Calculated properties

Calculations on Rb₂PaTaSe₆ (Fm3̄m) with r2SCAN+rVV10 yield a magnetic moment of 0.00 μB per formula unit.
Calculations on FeCo₄Ni₈ (C2/m) with r²SCAN yield a magnetic moment of 15.79 μB/formula unit.